{"formula": "tetragonal CsNbMoO6", "sg": "P41, tetragonal", "xc": "r2SCAN", "maximum longitudinal piezoelectric stress coefficient [C/m2]": 2.85, "maximum longitudinal piezoelectric strain coefficient [pC/N]": 30.2, "maximum piezoelectric voltage constant g_33 [mV m/N]": 125.7, "max. piezoelectric shear coefficient d_shear [pC/N]": 48.5, "hydrostatic piezoelectric coefficient d_h [pC/N]": 23.9, "max. k_t² [%]": 33.3}
{"formula": "NiRhAl2", "sg": "P4/mmm", "xc": "PBEsol", "minimum optical phonon frequency ω_min at the Γ point (imaginary modes negative) [cm^-1]": 119.9}